Ti2Ge (P6_3/mmc) was studied in r2SCAN meta-GGA, where its elastic constant (C11) equals 257 GPa, its elastic constant (C12) equals 104 GPa, its elastic constant (C13) equals 55.9 GPa, its elastic constant (C33) equals 289 GPa and its elastic constant (C44) equals 74.6 GPa. HoGa (Cmcm) was studied in r2SCAN meta-GGA, where its absorption of a small sphere in water (400 to 700 nm) equals 19 μm²/μm³ and its absorption of a small sphere in water (700 to 1350 nm) equals 6.9 μm²/μm³. RbCdI2Cl (P2_1/m) was studied in r2SCAN+rVV10, where its energy above hull equals 48 meV/atom, its cohesive energy equals 2.60 eV/atom, its density equals 4.27 g/cm³ and its formation energy with spin-orbit coupling equals -1.312 eV/atom. Within r2SCAN meta-GGA, Mg7Ag2Zn2 (Imm2) is found to have a unscreened plasma energy of free electrons of 6.32 eV, a least unscreened plasma energy over polarisations of 6.22 eV, a lowest plasmon of 10.23 eV, a plasmonic quality −ε1/ε2 at 633 nm of 1.7, a sunlight absorbed by an opaque piece of 15 % and a daylight through a 10 nm film of 22 %. Within HSE06 hybrid DFT, K4CaCr3F12 (R-3) is found to have a calculated band gap of 3.2 eV. Within r2SCAN with HSE06 band edges, La on the Ca site in heidornite (Na2Ca3B5O8(SO4)2(OH)2Cl) (8f (0.09, 0.26, 0.6)) is found to have a zero phonon line (hole capture at charge 0) of 6.05 eV, a relaxation energy (hole capture at charge 0) of 2.29 eV, a mean phonon energy (hole capture at charge 0) of 92 meV, a lower bound on the Huang Rhys factor (hole capture at charge 0) of 24.9, a classical barrier to nonradiative capture (hole capture at charge 0) of 1.55 eV and an emission peak if radiative (hole capture at charge 0) of 3.76 eV. Within r2SCAN meta-GGA, Ba3Pd7Au2 (R-3m) is found to have a plasma frequency of 1.67 eV, a rms Fermi velocity of 3.11 ×10⁵ m/s, a resistivity times mean free path of 60.7 ×10⁻¹⁶ Ω m², a lowest plasma frequency of 1.64 eV, a highest plasma frequency of 1.71 eV and a resistivity times mean free path along best axis of 60.1 ×10⁻¹⁶ Ω m². N on the S site in Sr(SCN)2 (C2/c) (chemical potentials set by the host's decomposition products) was studied in r2SCAN with HSE06 band edges, where its formation energy with Fermi level at valence band top (charge +1) equals 1.29 eV, its formation energy with Fermi level at valence band top (charge 0) equals 1.95 eV and its formation energy with Fermi level at valence band top (charge -1) equals 3.65 eV. KMoO(PO4)Cl (P4/nmm) was studied in r2SCAN+U, where its energy above hull equals 0.0 meV/atom and its density equals 3.05 g/cm³. V3Mo (Cmcm) was studied in DFT (PBEsol), where its volume equals 13 Å³/atom. Vacancy-assisted diffusion of substitutional O on N sites in GaN (2+ charge state) was studied in HSE06 hybrid DFT (remark: The guest and the vacancy have formal charges of one sign, so they may repel, and be kept together only by the definition), where its migration barrier (within the (0 0 1) plane) equals 4.07 eV and its top of the highest hop in which the guest moves equals 3.94 eV. fluorite-type NbH2 (Fm-3m) was studied in r2SCAN meta-GGA, where its density equals 6.71 g/cm³, its cohesive energy equals 3.97 eV/atom and its states at Fermi level equals 0.311 per eV per atom. Experiment gives it a cohesive energy of 4.13 eV per atom.